DFT results

Task: estimate the r2SCAN result for As1 Ru1 Sb1(110) surface [P2_1/c] (film thickness 12.4 Å).
Answer: surface energy 1.50 J/m2

Task: estimate the r²SCAN, against HSE06's band edges result for the Li_Mg defect in pyrite-type MgF2.
Answer: defect's deepest level, from the nearer band edge 2.85 eV, defect's acceptor level, above the valence-band top 2.85 eV, defect's classical barrier to capture 0.73 eV and peak energy of the acceptor's emission 3.15 eV